Computed values

Crystal & Space group & Theory & Volume [Å³/atom] \\
\hline
Ag$_{2}$SrTe$_{2}$ & C2/c, no. 15 & r2SCAN+rVV10 & 30 \\